Simulation summary

Crystal; Symmetry; Method; Result
cubic antiperovskite Sr₃SnO; -; vdW-DF2; "cell volume 144.8 Å³; number of formula units Z 1"
Li₁₂Nb₂Sb₂O₁₅(O₂); Cm; HSE06 hybrid DFT; unit cell volume (Z = 2) 619.7 Å³
PdCoGeSi; Pm; r2SCAN meta-GGA; cell volume (Z = 2) 109.7 Å³
HfTa₂WC₄; Pmm2; r2SCAN meta-GGA; "cell volume V 89.53 Å³; number of atoms in the cell 8"
TiPd₃Zn₂H; P4/mmm; r2SCAN meta-GGA; "volume of the conventional unit cell 88.20 Å³; number of atoms in the cell 7"
TaSeF₃; Imm2; r2SCAN+rVV10; "conventional cell volume 195.3 Å³; number of atoms in the cell 10; volume per atom 19.53 Å³"
L12 LuPd₃; -; DFT (PBE); "volume of the unit cell (Z = 1) 68.24 Å³; volume per atom 17.06 Å³"
wurtzite CuI; P63mc; DFT (PBEsol); cell volume (Z = 2) 105.0 Å³